Simulation summary

| formula | symmetry | case | method | result |
|---|---|---|---|---|
| SnSeO5 | C2/c | at 6 GPa | DFT (PBEsol) | strong-absorption edge at α = 10 × 10⁴ cm⁻¹ 3.494 eV; optical reflectivity at a wavelength of 589 nm 13.60 %; refractive index at a wavelength of 589 nm 2.169; extinction coefficient k at 589 nm 0.001; refractive index at a wavelength of 193 nm 2.078; extinction coefficient k at 193 nm 0.695 |
| YPt2Cu3 | Imm2 | - | DFT (r2SCAN) | elastic constant C44 50.7 GPa; elastic constant C55 72.5 GPa; elastic constant C66 50.6 GPa |